Simulation summary

Y3SbO3 (No. 12) was studied in r2SCAN + SOC (remark: The undoped crystal's own electrons and holes change the coefficient by 10 μV/K or more up to 10¹⁸ per cm³ at 600 K and up to 10¹⁹ at 900 K, and the second set's often at heavier doping and lower temperature too. Those values hang on the gap, and on giving electrons and holes the same relaxation time. r2SCAN usually makes a gap too narrow. HSE06 gives these bands a gap of 0.95 eV), where its Seebeck coefficient along the most conductive principal axis at 600 K without doping equals 620 μV K⁻¹, its Seebeck coefficient along the most conductive principal axis at 900 K without doping equals 444 μV K⁻¹, its intrinsic thermopower along the second most conductive direction at 600 K equals -178 μV K⁻¹, its intrinsic thermopower along the second most conductive direction at 900 K equals -163 μV K⁻¹, its thermopower S at 600 K (undoped, direction of third-highest electrical conductivity) equals -74 μV K⁻¹ and its thermopower S at 900 K (undoped, direction of third-highest electrical conductivity) equals -119 μV K⁻¹. Within HSE06 + SOC, SrZn2N2 (P-3m1) is found to have an intrinsic thermopower at 900 K of -599 μV K⁻¹. AuGe2S2 (No. 12) was studied in HSE06 + SOC, where its thermopower S at 300 K (undoped, direction of third-highest electrical conductivity) equals 34 μV K⁻¹, its thermopower S at 600 K (undoped, direction of third-highest electrical conductivity) equals 58 μV K⁻¹ and its thermopower S at 900 K (undoped, direction of third-highest electrical conductivity) equals 65 μV K⁻¹. BaZnPb (P63/mmc) was studied in r2SCAN + SOC (remark: The undoped crystal's own electrons and holes change the coefficient by 10 μV/K or more up to 10²⁰ per cm³ at 300 K, up to 10²⁰ at 600 K and up to 10²¹ at 900 K, and the second set's often at heavier doping and lower temperature too. Those values, of which some even have their sign reversed, hang on the overlap, and on giving electrons and holes the same relaxation time. r2SCAN can close a real gap), where its Seebeck coefficient along a at zero doping and T = 300 K equals -30 μV K⁻¹, its Seebeck coefficient along a at zero doping and T = 600 K equals -46 μV K⁻¹, its Seebeck coefficient along a at zero doping and T = 900 K equals -51 μV K⁻¹, its intrinsic c-axis thermopower at 300 K equals -28 μV K⁻¹, its intrinsic c-axis thermopower at 600 K equals -49 μV K⁻¹ and its intrinsic c-axis thermopower at 900 K equals -64 μV K⁻¹. Within r2SCAN + SOC, NbCoSi (No. 62) (remark: The undoped crystal's own electrons and holes change the coefficient by 10 μV/K or more up to 10²¹ per cm³ at 300 K, up to 10²¹ at 600 K and up to 10²¹ at 900 K, and the second set's often at heavier doping and lower temperature too. Those values, of which some even have their sign reversed, hang on the overlap, and on giving electrons and holes the same relaxation time) is found to have a Seebeck coefficient along a at zero doping and T = 300 K of 26 μV K⁻¹, a Seebeck coefficient along a at zero doping and T = 600 K of 19 μV K⁻¹, a Seebeck coefficient along a at zero doping and T = 900 K of 1 μV K⁻¹, an undoped b-axis Seebeck coefficient at 300 K of 1 μV K⁻¹, an undoped b-axis Seebeck coefficient at 600 K of -7 μV K⁻¹ and an undoped b-axis Seebeck coefficient at 900 K of -7 μV K⁻¹. Ca4PNSe (No. 63) was studied in r2SCAN + SOC, where its Seebeck coefficient along a at zero doping and T = 600 K equals -212 μV K⁻¹, its Seebeck coefficient along a at zero doping and T = 900 K equals -148 μV K⁻¹, its undoped b-axis Seebeck coefficient at 600 K equals -94 μV K⁻¹, its undoped b-axis Seebeck coefficient at 900 K equals -98 μV K⁻¹, its intrinsic c-axis thermopower at 600 K equals -196 μV K⁻¹ and its intrinsic c-axis thermopower at 900 K equals -141 μV K⁻¹. Within r2SCAN + SOC, pyrargyrite (silver thioantimonite) (remark: The undoped crystal's own electrons and holes change the coefficient by 10 μV/K or more up to 10¹⁸ per cm³ at 900 K, and the second set's often at heavier doping and lower temperature too. Those values hang on the gap, and on giving electrons and holes the same relaxation time. r2SCAN usually makes a gap too narrow. HSE06 gives these bands a gap of 1.44 eV) is found to have a Seebeck coefficient along a at zero doping and T = 600 K of 138 μV K⁻¹, a Seebeck coefficient along a at zero doping and T = 900 K of 152 μV K⁻¹, an intrinsic c-axis thermopower at 600 K of -396 μV K⁻¹ and an intrinsic c-axis thermopower at 900 K of -310 μV K⁻¹. Within r2SCAN + SOC, Bi2Ge2Se5 (No. 164) (remark: The undoped crystal's own electrons and holes change the coefficient by 10 μV/K or more up to 10¹⁹ per cm³ at 600 K and up to 10²⁰ at 900 K, and the second set's often at heavier doping and lower temperature too. Those values hang on the gap, and on giving electrons and holes the same relaxation time. r2SCAN usually makes a gap too narrow. HSE06 gives these bands a gap of 0.39 eV) is found to have an intrinsic thermopower at 600 K of 97 μV K⁻¹ and an intrinsic thermopower at 900 K of 74 μV K⁻¹.